Formula, Symmetry, Method, Result
NaPuCO5, P63/mmc, PET-OMat-S (machine-learned potential), cell volume 218.3 Å³; number of atoms in the cell 16
monoclinic Nb2AsP, Pc, DFT-PBEsol, cell volume 261.3 Å³; number of formula units Z 4
Hf12HgTl2Pb4B6Bi3, P-6m2, r2SCAN+rVV10, cell volume 575.7 Å³; number of atoms in the cell 28; volume per atom 20.56 Å³
monoclinic ScInGaAlO6, Cm, MACE-MPA-0 (machine-learned potential), cell volume (Z = 2) 239.8 Å³; volume per atom 11.99 Å³
cubic VNiBe2, Fm-3m, DFT-PBEsol, cell volume (16 atoms) 154.4 Å³
triclinic GaInSiGeO7, P1, DFT-PBE, cell volume 131.0 Å³; number of formula units Z 1
monoclinic Sr3CaPa2P6, C2/m, r2SCAN+rVV10, cell volume (24 atoms) 622.8 Å³
rhombohedral HfZr3SnO10, R3m, DFT-PBEsol, "cell volume (hexagonal axes, Z = 3) 486.9 Å³"
AlIn3P4, P-43m, DFT-r2SCAN, cell volume 194.5 Å³; number of atoms in the cell 8; volume per atom 24.31 Å³
tetragonal LiBeN, I-4, DFT-r2SCAN, cell volume 211.8 Å³; number of formula units Z 10
TiZrN2, P-6m2, PET-MAD-S 1.6 (machine-learned potential), cell volume 43.15 Å³; number of atoms in the cell 4
tetragonal BaAu2BiSb, P4/nmm, PET-OMAD-S (machine-learned potential), cell volume 269.6 Å³; number of atoms in the cell 10; volume per atom 26.96 Å³
orthorhombic Hf2SiNi4Ge4, Immm, DFT-r2SCAN, cell volume (22 atoms) 324.9 Å³
monoclinic NaMg(SO4)F, C2/c, DFT-r2SCAN, cell volume 365.4 Å³; number of formula units Z 4
tetragonal CsRbPb2Br6, P4/mmm, DFT-HSE06, cell volume (10 atoms) 421.5 Å³; volume per atom 42.15 Å³
orthorhombic BaAg10In2, Fmmm, DFT-r2SCAN, cell volume (52 atoms) 1074 Å³
orthorhombic C10H6As4Te4, Fmmm, SCAN+rVV10, cell volume 1834 Å³; number of formula units Z 4
CsNaAu2, I-42d, DFT-r2SCAN, cell volume 554.4 Å³; number of formula units Z 4
monoclinic Ga3InAlN5, Cm, DFT-r2SCAN, cell volume 209.7 Å³; number of atoms in the cell 20; volume per atom 10.48 Å³
rhombohedral indium trifluoride (InF3), R-3c, AM05, "cell volume (hexagonal axes, 24 atoms) 389.0 Å³; volume per atom 16.21 Å³"
tetragonal Ti2Cu3Ga, P4/mmm, DFT-HSE06, cell volume 85.26 Å³; number of atoms in the cell 6
Pu2ZnGa3, R-3m, DFT-r2SCAN, "cell volume (hexagonal axes, 18 atoms) 347.5 Å³"
chalcopyrite CdSiAs2, I-42d, DFT-HSE06, cell volume (16 atoms) 382.8 Å³
hexagonal Zr5IrSb3, P6_3/mcm, DFT-r2SCAN, cell volume (18 atoms) 384.7 Å³
tetragonal Al2SnS, I-42d, DFT-r2SCAN, cell volume 395.5 Å³; number of formula units Z 4
triclinic C24H31KN4O16, P-1, r2SCAN+rVV10, cell volume (Z = 1) 705.3 Å³; volume per atom 9.280 Å³
tetragonal Mn2SiB2, P4/mbm, DFT-r2SCAN, cell volume (Z = 2) 88.40 Å³
rhombohedral hafnium chloronitride (HfNCl), R-3m, r2SCAN+D4, cell volume (hexagonal axes) 308.9 Å³; number of formula units Z 6
MnSi2, I4/mmm, DFT-PBE, cell volume (Z = 2) 70.94 Å³
orthorhombic Zr2MoGe6, C222, DFT-r2SCAN, cell volume (Z = 2) 305.8 Å³
PdGaO2, R-3m, mBEEF, cell volume (hexagonal axes) 137.0 Å³; number of atoms in the cell 12
orthorhombic CoNiAlAs, Pmc2_1, MACE-MPA-0 (machine-learned potential), cell volume 106.7 Å³; number of atoms in the cell 8; volume per atom 13.34 Å³